DFT results

DFT (PBEsol) gives KMgZn3Bi3 in R3m (remark: doubtful: the cell and its end members may not have kept one structure) an E_mix (ref. KMg4Bi3 and KZn4Bi3, both R-3m) of -4.797 meV atom⁻¹.